compound, symmetry, method, remark, magnetic moment [μB per formula unit]
LiMgAlSi3As6, Cc, r²SCAN, -, 0.00
monoclinic TlBa₂BiS₄, No. 13, r²SCAN+rVV10, -, 0.00
rhombohedral IrCu, No. 166, r²SCAN, -, 0.00
tetragonal Ni₂RhH₃, No. 139, r²SCAN, -, 0.60
tetragonal Cs₂KCa₂F₇, No. 139, r²SCAN+rVV10, -, 0.00
orthorhombic LaBiF₈, No. 66, r²SCAN, -, 0.00
orthorhombic SrV₃O₉, No. 20, r²SCAN, the magnetic order is undecided, 1.00
orthorhombic Ni₆CrO₈, No. 71, r²SCAN+U+rVV10, -, 4.00
trigonal SrMn₂Bi₂, No. 164, r²SCAN+SOC, not the ground state, 9.86
trigonal Ir₂In₃, No. 164, r²SCAN, -, 0.00
monoclinic Sr₂UCuAgS₅, No. 8, PBEsol, another spin order may be lower, 2.0
trigonal RbLi₅Nb₆O₁₂, No. 147, r²SCAN, -, 0.00